First-principles data

crystal, space group, method, result
tetragonal Pt2Au intermetallic, I4/mmm, HSE06, volume of the conventional unit cell 95.37 Å³; number of atoms in the cell 6
CaNiPd3O8, R-3m, r2SCAN, "volume of the conventional unit cell (hexagonal axes, Z = 3) 521.0 Å³; volume per atom 13.36 Å³"
hexagonal LaCdGe (lanthanum cadmium germanide), P-6m2, PBEsol, volume of the conventional unit cell (Z = 1) 76.51 Å³; volume per atom 25.50 Å³
tetragonal Sc3Cd2In intermetallic, P4/mmm, r2SCAN, volume of the conventional unit cell (Z = 1) 132.3 Å³
triclinic HgAgCuGeSe3Te, P1, PBEsol, volume of the conventional unit cell (8 atoms) 203.7 Å³
V4ZnC2S, P-6m2, r2SCAN+D3(BJ)-ATM, volume of the conventional unit cell (8 atoms) 91.25 Å³
tetragonal MnCo3 intermetallic, P4/mmm, SevenNet-l3i5 (machine-learned potential), volume of the conventional unit cell 40.72 Å³; number of atoms in the cell 4
Cu3NS4, I-42m, HSE06, volume of the conventional unit cell (Z = 2) 251.4 Å³
rhombohedral KNaPb2Br6 (potassium sodium lead bromide), R3, r2SCAN, volume of the conventional unit cell (hexagonal axes) 1083 Å³; number of atoms in the cell 30
Sn2GeSi, P3m1, LAK, volume of the conventional unit cell 117.7 Å³; number of formula units Z 1; volume per atom 29.42 Å³
orthorhombic Pt3Cu2In intermetallic, Cmmm, r2SCAN, volume of the conventional unit cell 353.3 Å³; number of formula units Z 4
ScGaBr6, Fm-3m, SevenNet-l3i5 (machine-learned potential), volume of the conventional unit cell 1195 Å³; number of atoms in the cell 32